First-principles data

- BaCaMg2Ga2 (space group P-3m1, #164): r2SCAN meta-GGA unscreened Drude plasma energy 3.13 eV, lowest unscreened intraband plasma energy over electric-field directions 2.78 eV, energy of the lowest plasmon mode 10.75 eV, solar absorptivity of the opaque material 46 %, daylight transmittance of a 10 nm film 30 %, width of the photon-energy range with hyperbolic dispersion 0.00 eV
- InGaZnO4 (space group P2/m), Sn on In's site next to a vacancy of Ga, an ordered alloy: HSE06 hybrid DFT (remark: Sn_In–v_Ga(+2) can rearrange into a lower defect; the host may rearrange around Sn_In–v_Ga(+2)) spin magnetic moment in the +2 charge state 2 μ_B
- IrCuIn4 (space group Fmmm), neutral Ir vacancy, 24-atom cell, from the pure elements: r2SCAN+SOC (remark: doubtful: it includes the strain energy of another functional's geometry) ΔE_f 1.03 eV
- CaBi2TcO6 (space group P2_1/c, #14): r2SCAN meta-GGA E(VB) − E(VB−1) in the spin channel of the valence-band maximum 0.06 eV
- Hf4NiIr3 (space group I4/mmm, #139): r2SCAN meta-GGA partial DOS of Hf 5d states at E_F per eV and Hf atom 0.65, partial DOS of Ni 3d states at E_F per eV and Ni atom 0.88, partial DOS of Ir 5d states at E_F per eV and Ir atom 0.48
- Ni3B (trinickel boride) (space group P1, #1), Cu_{Ni} (next to 3 B and 10 Ni), 1-in-24 replacement: AM05 density of states within about 0.4 eV of the Fermi energy 0.823 states/eV per atom
- BaSrMgAs2 (space group Cmc2_1, #36): r2SCAN+rVV10 and r2SCAN elastic constant C11 91.6 GPa, elastic constant C12 30.0 GPa, elastic constant C13 24.5 GPa, elastic constant C22 74.6 GPa, elastic constant C23 29.0 GPa, elastic constant C33 51.3 GPa
- CuAg4 (space group I4/mmm): r2SCAN meta-GGA copper 3d occupation number per atom 9.8, normalized first moment of the occupied Cu 3d projected density of states about E_F -2.50 eV, silver 4d occupation number per atom 9.9, normalized first moment of the occupied Ag 4d projected density of states about E_F -4.88 eV